According to DD-RSH-CAM with spin-orbit coupling, LiAcMo6Se6S2 [P1] has a computed DD-RSH-CAM minimum direct gap minus fundamental gap of 0.17 eV.
At the DD-RSH-CAM with spin-orbit coupling level, ZrGeO4 [I41/a] shows a computed DD-RSH-CAM minimum direct gap minus fundamental gap of 0.18 eV.
According to DD-RSH-CAM with spin-orbit coupling, cubic barium zirconate [Pm-3m] has a computed DD-RSH-CAM minimum direct gap minus fundamental gap of 0.31 eV.